DFT results

At the r2SCAN+rVV10 level, CuFrCl3 (I4/mcm, #140) shows a unit cell volume (Z = 4) of 525.8 Å³ and a volume per atom of 26.29 Å³.

According to optB88-vdW, Bi2HgNa4 (R-3m, #166) has a unit cell volume (hexagonal axes, Z = 3) of 747.4 Å³.

According to PBE+D3(BJ), HfSe2 (P63/mmc, #194) has a unit cell volume (Z = 2) of 144.8 Å³ and a volume per atom of 24.14 Å³.

At the r2SCAN+rVV10 level, PuRbBr5 (C2/c, #15) shows a unit cell volume (Z = 4) of 987.0 Å³.

According to r2SCAN+rVV10, Sn3Cs4I2Br10 (P4/m, #83) has a unit cell volume of 715.2 Å³ and a number of formula units Z of 1.

At the HSE06 hybrid DFT level, Ag2CuAu3 (C2/m, #12) shows a unit cell volume (Z = 2) of 200.3 Å³ and a volume per atom of 16.69 Å³.

At the DFT (PBEsol) level, Pt5Se3S (P1, #1) shows a unit cell volume (Z = 2) of 321.9 Å³.

According to r2SCAN meta-GGA, Sr2FeTaO6 (P21/c) has a unit cell volume of 250.2 Å³ and a number of formula units Z of 2.

At the rVV10 level, W3MoSe7Te (P3m1, #156) shows a unit cell volume (12 atoms) of 263.7 Å³.

At the r2SCAN+rVV10 level, GaScBi2O6 (Pm, #6) shows a unit cell volume of 137.2 Å³ and a number of atoms in the cell of 10.

According to HISS, CuMn7O8 (P4/mmm, #123) (remark: not the ground state) has a unit cell volume of 172.8 Å³, a number of atoms in the cell of 16 and a volume per atom of 10.80 Å³.

At the PET-OMat-S (machine-learned potential) level, PbCdRhIr (F-43m, #216) shows a unit cell volume of 288.1 Å³ and a number of atoms in the cell of 16.

According to r2SCAN meta-GGA, AgLi2Sb (F-43m, #216) has a unit cell volume of 289.5 Å³ and a number of atoms in the cell of 16.

At the PET-OMat-S (machine-learned potential) level, AlCuHf (F-43m, #216) shows a unit cell volume of 214.5 Å³ and a number of atoms in the cell of 12.

At the r2SCAN meta-GGA level, AuIrY2C (P4/mmm, #123) shows a unit cell volume (5 atoms) of 96.19 Å³.

At the r2SCAN+rVV10 level, antiperovskite SnSr3O shows a unit cell volume of 134.3 Å³ and a number of atoms in the cell of 5.